DFT results

[r²SCAN] Ta4Fe5Zn (P4/mmm): energy above the hull (EAH) = 86 meV/atom, cohesive energy E_c = 5.68 eV per atom, total density of states (TDOS) at E_F = 0.51 per eV per atom, γ_bare = 11.9 mJ/(mol K²), mass density = 12.74 g cm⁻³, heat of formation with spin-orbit effects included = -0.024 eV per atom
[r2SCAN+rVV10] inverse perovskite Sr3SnO: energy above the hull (EAH) = 0.0 meV/atom, cohesive energy E_c = 4.17 eV per atom, total density of states (TDOS) at E_F = 0.003 per eV per atom, γ_bare = 0.040 mJ/(mol K²), mass density = 4.91 g cm⁻³, heat of formation with spin-orbit effects included = -1.745 eV per atom; vs measured: density 4.78 g/cm³ (perovskite type)
[PBEsol+DMFT] Pt2Ni3 (I4/mmm), (110) surface, 3.8 Å film: γ_el = 90.65 mJ/(mol K²)
[r²SCAN] Ho2HgO4 (C2/m): C_V at 50 K = 36.4 J/(mol K), C_V at 100 K = 73.5 J/(mol K), C_V at 200 K = 121.1 J/(mol K), C_V at 298 K = 143.5 J/(mol K), C_V at 600 K = 165.2 J/(mol K), C_V at 1000 K = 170.8 J/(mol K)